Computed values

HSE06 + spin-orbit coupling predicts that GeSiSe3 (C2/m) has an undoped thermopower S at 900 K with relaxation time inversely proportional to the DOS of -740 μV/K.
r2SCAN gives Cu2InGaSe2Te2 (C2) (+1.5% biaxial strain in the (001) plane) an energy difference ΔE with respect to the unstrained lattice of 3.830 meV atom⁻¹ and a ⟨σ∥⟩ (tension positive) of 1.555 GPa.
r2SCAN + spin-orbit coupling predicts that holes in Li3IrH6 (Pnma) (remark: The holes are so heavy that they may hop rather than move in bands, which the calculation assumes) has a (S²σ/τ)_max at T = 300 K of 5.0 ×10¹⁰ W/(m K² s), a (S²σ/τ)_max at T = 600 K of 4.8 ×10¹⁰ W/(m K² s) and a (S²σ/τ)_max at T = 900 K of 4.6 ×10¹⁰ W/(m K² s).
r2SCAN gives Y2MgSi2 (P4/mbm) an elastic modulus c11 of 141 GPa, an elastic modulus c12 of 43.8 GPa, an elastic modulus c13 of 53.5 GPa, an elastic modulus c33 of 146 GPa, an elastic modulus c44 of 84.9 GPa and an elastic modulus c66 of 75.7 GPa.
Boltzmann transport at a constant relaxation time (r2SCAN's bands fitted to HSE06's, with spin-orbit coupling) gives scandium arsenide (P-6m2) a p-type Fermi surface complexity factor Nv*K* at 10²⁰ cm⁻³ and 600 K of 4.6.
r2SCAN predicts that Rb3Ac3PuO8 (R-3m) has a me* (DOS) of 7.4 m₀, an effective density of states in the conduction band at 300 K of 5.1e+20 cm⁻³, an energy separation to the next conduction band of the same spin of 0.05 eV, an exchange splitting between the conduction band minima of the two spin channels of 0.67 eV, a mh* of 4.5 m₀ and a density of states effective mass of holes of 3.9 m₀.
r2SCAN+D3(BJ)-ATM predicts that BaPd2Sn2 (P4/nmm) has a heat of formation of -0.8 eV/atom.
r2SCAN predicts that Pr2Fe2O3S2 (I4/mmm) has a S 3p orbital occupancy per atom of 4.9 and a S 3p-band center vs. VBM (occupied states) of -3.32 eV.
r2SCAN predicts that Pr2Zn6Ge3 (P-62m) has an elastic modulus c11 of 167 GPa, an elastic modulus c12 of 47.2 GPa, an elastic modulus c13 of 45.6 GPa, an elastic modulus c33 of 153 GPa and an elastic modulus c44 of 56.2 GPa.
r2SCAN+rVV10 predicts that C11H12N2O3S (P-1) has a hole effective mass along b of 4.7 m₀.
r2SCAN gives Ba2Rh3PdSb4 (P-4m2) a product of resistivity and electron mean free path along the least favourable axis of 43.1 ×10⁻¹⁶ Ω m².
HSE06 predicts that perovskite strontium tantalum oxynitride (I4/mcm) has a calculated energy gap of 2.0 eV. Experimentally, it has an optical gap of 2.1 eV (powder, diffuse reflectance onset).
r2SCAN+rVV10 gives Y8PtAs3Te4 (R-3m) a bulk modulus K of 71 GPa.
r2SCAN+rVV10 gives BaAg3Se3 (P63/m) a heat of formation of -0.7 eV/atom.
r2SCAN predicts that Ag2MgGeS4 (I-4) has an E_above_hull of 3 meV atom⁻¹, a cohesive energy per atom of 3.55 eV/atom and a density ρ of 4.09 g/cc.
r2SCAN+U gives Sr2FeUO6 (P21/c) a phonon cutoff frequency of 713 cm^-1, an average phonon frequency of 278 cm^-1, a Debye temperature from the mean lattice vibrational frequency of 533 K, a maximum phonon gap of 24 cm^-1, an E_ZPE of 51.6 meV atom⁻¹ and a specific heat at constant volume at 298 K of 0.371 J/(g K).
r2SCAN gives triclinic Na4P4O12·4H2O a nearest-neighbour bond length d(H–O) of 0.97 Å, a nearest-neighbour bond length d(P–O) of 1.48 Å and a nearest-neighbour bond length d(Na–O) of 2.26 Å.
HSE06 gives PtTe5 (P2/m) (sheared by +1.12% between the [010] and [100] axes) a calculated energy gap of 0.0 eV.
r2SCAN+rVV10 gives TeSeO6 (R-3) a net spin moment of 0.0 μ_B/atom.
r2SCAN gives ZrPtGa2 (Cmcm) a nearest-neighbour bond length d(Pt–Ga) of 2.54 Å and a nearest-neighbour bond length d(Zr–Pt) of 2.83 Å.
SOGGA predicts that Y5ScGa2O2 (Amm2) has a density of states within about 0.2 eV of the Fermi energy of 0.723 states/eV per atom.
r2SCAN + spin-orbit coupling predicts that electrons in the conduction band of Ca3Sn2O7 (Cmc21) has a Seebeck coefficient α for a doping density of 1e+18/cm³ at 900 K of -537 μV/K, a Seebeck coefficient α for a doping density of 1e+19/cm³ at 900 K of -340 μV/K and a Seebeck coefficient α for a doping density of 1e+20/cm³ at 900 K of -158 μV/K.
r2SCAN+rVV10 with HSE06 band edges gives ZnTe(110) deposited on As2Se3(010) an Ev(ZnTe) - Ev(As2Se3) of 0.666 eV and an Ec(ZnTe) - Ec(As2Se3) of 0.735 eV.
r2SCAN+rVV10 predicts that Pnma YCuS2(100) on I-42d CuPN2(110) has a work of separation of 1.47 J m⁻², a minimum interfacial distance of 2.12 Å and an interface dipole potential step ΔV of 0.29 eV.